Simulation summary

According to DFT-r2SCAN, tetragonal HfNbZn6 (P4/mmm, #123) has an energy above the convex hull of 15 meV/atom, a cohesive energy Ec of 2.91 eV atom⁻¹, a density of states at the Fermi level of 0.45 per eV per atom, an unrenormalized Sommerfeld coefficient γ0 of 8.40 mJ/(mol K²), a density of 8.94 g/cc and a DFT+SOC formation energy of -0.207 eV atom⁻¹.
At the DFT-r2SCAN level, monoclinic BiO6Sr2Y (P2_1/c, #14) shows a Cv (T = 50 K) of 43 J/(mol K), a Cv (T = 100 K) of 105 J/(mol K), a Cv (T = 200 K) of 176 J/(mol K), a Cv (T = 298 K) of 208 J/(mol K), a Cv (T = 600 K) of 237 J/(mol K) and a Cv (T = 1000 K) of 245 J/(mol K).
According to PBEsol+DMFT, orthorhombic Co3Cu2Pt (Amm2, #38) has an electronic heat capacity coefficient of 152.58 mJ/(mol K²).
At the PBEsol+DMFT level, cubic Ni4SnZr (F-43m, #216) (at the lattice parameters of ZrNi4Zn) shows an electronic heat capacity coefficient of 19.212 mJ/(mol K²).
According to r²SCAN+U, monoclinic CoMnO6Se (C2/c, #15) has a vibrational contribution to the entropy at 50 K of 3.6 J/(mol K), a vibrational contribution to the entropy at 100 K of 19.8 J/(mol K), a vibrational contribution to the entropy at 200 K of 70.2 J/(mol K), a vibrational contribution to the entropy at 298 K of 123.3 J/(mol K), a vibrational contribution to the entropy at 600 K of 251.1 J/(mol K) and a vibrational contribution to the entropy at 1000 K of 358.2 J/(mol K).
According to PBEsol+DMFT, triclinic C3Cu2S3 (P-1, #2) (at p = 6 GPa) has an electronic heat capacity coefficient of 5.592 mJ/(mol K²).
According to DFT-r2SCAN, hexagonal Au2CuHf3Zn3 (P-62m, #189) has an energy above the convex hull of 7 meV/atom, a cohesive energy Ec of 4.20 eV atom⁻¹, a density of states at the Fermi level of 0.26 per eV per atom, an unrenormalized Sommerfeld coefficient γ0 of 5.49 mJ/(mol K²), a density of 12.85 g/cc and a DFT+SOC formation energy of -0.421 eV atom⁻¹.
According to DFT-r2SCAN, Ba2In6Sn (P-3m1) has an energy above the convex hull of 73 meV/atom, a cohesive energy Ec of 2.88 eV atom⁻¹, a density of states at the Fermi level of 0.41 per eV per atom, an unrenormalized Sommerfeld coefficient γ0 of 8.64 mJ/(mol K²), a density of 6.61 g/cc and a DFT+SOC formation energy of -0.474 eV atom⁻¹.
According to DFT-r2SCAN, Y4CSe3 (I4/mmm) has an energy above the convex hull of 101 meV/atom, a cohesive energy Ec of 5.61 eV atom⁻¹, a density of states at the Fermi level of 0.34 per eV per atom, an unrenormalized Sommerfeld coefficient γ0 of 6.48 mJ/(mol K²) and a density of 5.60 g/cc.
According to DFT-r2SCAN, Mg2ZnO3 (Cc) has a vibrational contribution to the entropy at 50 K of 4.8 J/(mol K), a vibrational contribution to the entropy at 100 K of 21.0 J/(mol K), a vibrational contribution to the entropy at 200 K of 62.4 J/(mol K), a vibrational contribution to the entropy at 298 K of 102.0 J/(mol K), a vibrational contribution to the entropy at 600 K of 190.8 J/(mol K) and a vibrational contribution to the entropy at 1000 K of 263.4 J/(mol K).
According to DFT-r2SCAN, orthorhombic Au4Ca3Sn4 (Immm, #71) has an energy above the convex hull of 82 meV/atom, a cohesive energy Ec of 3.60 eV atom⁻¹, a density of states at the Fermi level of 0.37 per eV per atom, an unrenormalized Sommerfeld coefficient γ0 of 9.7 mJ/(mol K²), a density of 8.70 g/cc and a DFT+SOC formation energy of -0.615 eV atom⁻¹.
At the DFT-r2SCAN level, cubic MgNZr3 (Pm-3m, #221) shows a min. optical phonon freq. at Γ (imag. as negative) of 160.4 cm^-1, a mean linear expansion coefficient α at 300 K of 6.871 ×10⁻⁶ K⁻¹, a heat-capacity-weighted average of the mode Grüneisen parameters at 300 K of 1.372, an isobaric heat capacity Cp at T = 300 K of 112.10 J/(mol K) and a S(298.15 K) of 138.45 J/(mol K).
At the PBEsol+DMFT level, tetragonal CoPt7 (I4/mmm, #139) shows an electronic heat capacity coefficient of 97.92 mJ/(mol K²).
At the r²SCAN+rVV10 level, monoclinic MnNp2Te6Tl3 (C2/m, #12) shows an energy above the convex hull of 35 meV/atom, a cohesive energy Ec of 3.74 eV atom⁻¹, a density of states at the Fermi level of 0.33 per eV per atom, an unrenormalized Sommerfeld coefficient γ0 of 9.4 mJ/(mol K²), a density of 7.88 g/cc and a DFT+SOC formation energy of -0.734 eV atom⁻¹.
At the DFT-r2SCAN level, elpasolite Cs2F6NaSc shows a vibrational contribution to the entropy at 50 K of 35 J/(mol K), a vibrational contribution to the entropy at 100 K of 106 J/(mol K), a vibrational contribution to the entropy at 200 K of 226 J/(mol K), a vibrational contribution to the entropy at 298 K of 312 J/(mol K), a vibrational contribution to the entropy at 600 K of 476 J/(mol K) and a vibrational contribution to the entropy at 1000 K of 601 J/(mol K).
According to DFT-r2SCAN, orthorhombic Pd2SiSm (Pnma, #62) has an energy above the convex hull of 0.0 meV/atom, a density of states at the Fermi level of 0.39 per eV per atom, an unrenormalized Sommerfeld coefficient γ0 of 3.68 mJ/(mol K²) and a density of 8.99 g/cc.